Sc2Au4Zn3 (space group C2/m, no. 12)
functional: r2SCAN meta-GGA
unscreened plasma frequency: 4.46 eV
root-mean-square Fermi velocity: 5.44 ×10⁵ m/s
resistivity–mean free path product (ρλ): 14.5 ×10⁻¹⁶ Ω m²
ωp,min: 4.03 eV
Drude plasma energy (maximum over directions): 5.15 eV
product of resistivity and electron mean free path along the most favourable axis: 11.0 ×10⁻¹⁶ Ω m²